1. LaZn₃Si in Fmm2: MACE-MPA-0 (machine-learned potential) volume 19 Å³ per atom
2. Ca₂Mg₃Al in R-3m: r2SCAN interband ε2 (0.5 eV) 86, interband ε2 (0.75 eV) 58, interband ε2 (1 eV) 36, interband ε2 (1.25 eV) 26, interband ε2 (1.5 eV) 15, interband ε2 (2 eV) 8.9
3. Mg₃Zn₂Ga₄ in C2/m: r2SCAN absorption of a small sphere in water (400 to 700 nm) 7.6 μm²/μm³, absorption of a small sphere in water (700 to 1350 nm) 3.3 μm²/μm³
4. CaAl2Si2-type BaMg₂As₂: r2SCAN+rVV10 with HSE06 band edges p type limit above valence band -0.05 eV, n type limit below conduction band -0.70 eV
5. apatite-type Pb₅(PO₄)₃I: HSE06 calculated least direct gap 3.17 eV, calculated band gap with spin-orbit coupling 2.65 eV, calculated least direct gap with spin-orbit coupling 2.65 eV
6. CsRb₂KI₄ in Cmmm: r2SCAN mean distance from Cs to its 6 nearest neighbours 3.840 Å
7. La₄AsTeSe₂ in P2/m: r2SCAN+rVV10 band centre from the Fermi level (filled shells, As 4p) -2.67 eV, electrons per atom (filled shells, Te 5s) 1.5, band centre from the Fermi level (filled shells, Te 5s) -12.18 eV, electrons per atom (filled shells, Te 5p) 4.3, band centre from the Fermi level (filled shells, Te 5p) -3.90 eV, electrons per atom (filled shells, Se 4p) 4.5
8. InGa₆Sb₃As₄ in R3m: HSE06 calculated band gap 0.0 eV
9. beta-Ga₂O₃ in C2/m, Au in an interstitial position: r2SCAN with HSE06 band edges (remark: further charges may be stable) transition level above valence band (+3/+1) 1.11 eV, transition level below conduction band (+3/+1) 3.07 eV
10. Au₁₂Zn₃Al in P4/mmm: r2SCAN mean interband ε2 from 800 to 2500 nm 17
11. La₂Mg₂Co in P4/mmm: r2SCAN log moment slope with log volume 4.24, hydrostatic bulk modulus 42.8 GPa
12. InTe₂Se in P2₁/m: r2SCAN+rVV10 vibrational free energy (50 K) 18 meV/atom, vibrational free energy (100 K) 10 meV/atom, vibrational free energy (200 K) -21 meV/atom, vibrational free energy (298 K) -63 meV/atom, vibrational free energy (600 K) -236 meV/atom, vibrational free energy (1000 K) -526 meV/atom
13. cubic NiAl(110)/orthorhombic Sr₂Nb₂O₇(010): r2SCAN+rVV10 with HSE06 band edges (remark: this method failed a lab check: a barrier's change between two metals on one substrate) electron barrier -0.0705 eV, hole barrier 4.12 eV
14. Ca₂SnN₂ in Cmce: r2SCAN reflectance (450 nm) 28 %, reflectance (550 nm) 23 %, reflectance (633 nm) 20 %, reflectance (650 nm) 20 %
15. TaSSe in R3m: LDA (remark: doubtful: it includes the strain energy of another functional's geometry) formation energy -1.0 eV per atom
16. CuAu-I ordered InGaAs2 in P-4m2, interstitial Ga: r2SCAN+rVV10 with HSE06 band edges (remark: further charges may be stable) transition level above valence band (+2/+1) 0.03 eV, transition level below conduction band (+2/+1) 0.68 eV, transition level above valence band (+1/0) 0.70 eV, transition level below conduction band (+1/0) 0.00 eV
17. Ti₄AgC₂Sb in P-6m2: vdW-DF2 density of states within about 0.2 eV of the Fermi level 0.777 states/eV per atom
18. YMgRh₄ in F-43m: r2SCAN bulk modulus 167 GPa
19. inverse perovskite Ti₃InN, substitutional Ge impurity at the In site, doped with 25% germanium: PBEsol+DMFT largest lasting moment of a d shell in the paramagnet 0.203 μB, largest instantaneous moment of a d shell 1.618 μB
20. Ag₂AlBS₄ in I-4, biaxial ε∥ = +1.5%, (001) plane: r2SCAN static dielectric constant 9
21. KSrIrH6 in F-43m: r2SCAN energy above hull 0.0 meV/atom, cohesive energy 3.28 eV/atom, density 4.65 g/cm³, formation energy with spin-orbit coupling -0.640 eV/atom
22. Co7NiP4 in Pm: r2SCAN log moment slope with log volume 1.70, hydrostatic bulk modulus 207 GPa
23. Ag₂Al₂Te₃Se in C2: r2SCAN and r2SCAN+rVV10 static dielectric constant 9
24. CaVOS2 in C2/m: r2SCAN highest phonon frequency 712 cm-1, mean phonon frequency 251 cm-1, Debye temperature of the mean phonon frequency 481 K, widest phonon gap 166 cm-1, zero point energy 46.6 meV/atom, isochoric specific heat at 298 K 0.634 J/(g K)
25. CoSbF₅ in C2/c: r2SCAN+U shifted to the HSE06 gap onset of direct absorption at 1 per μm 4.98 eV, calculated onset above band gap 0.34 eV, onset of direct absorption at 10 per μm 5.80 eV, direct absorption at 589 nm 0.00 per μm, efficiency of an ideal solar cell 0.5 μm thick by direct absorption 0.0 %
26. LuRu₃O₉ in P2₁/m, (001) facet, O termination above 2 Ru, from the bulk band edges: HSE06 surface electron affinity 5.0 eV
27. Cs₃In₂Sb₃ in Cmcm: r2SCAN+rVV10 nearest neighbours (In–Sb) 2.91 Å, nearest neighbours (Cs–Sb) 3.50 Å
28. CoPt in I41/amd: r2SCAN colour CIELAB (L*) 85, colour CIELAB (a*) 1, colour CIELAB (b*) 3, colour CIELAB (C*) 3
29. LiSiON in Pca21, at 300 K: r2SCAN median speed (heat carriers along the worst direction) 3.1 km/s, median lifetime (heat carriers along the worst direction) 15 ps
30. KLaO₂ in P6₃/mmc: HSE06 calculated least direct gap 5.28 eV, calculated band gap with spin-orbit coupling 5.22 eV
31. ZrSc₇Sb₄ in I-42m: BLYP (remark: doubtful: it includes the strain energy of another functional's geometry) formation energy -0.7 eV per atom
32. Zr₂(PO₄)₂(SO₄) in Cc: r2SCAN electron mass (at 6° from c) 5.8 m_e, electron mass (at 6° from the normal to the bc plane) 9.1 m_e, electron mass (along b) 11 m_e